{"formula": "NiPd3Co2", "sg": "P3m1, #156", "xc": "GGA-PBEsol", "unit cell volume (6 atoms) [Å³]": 76.20}
{"formula": "TiMo3Ru4", "sg": "P-6m2", "xc": "OFR2", "cell volume V (8 atoms) [Å³]": 115.5}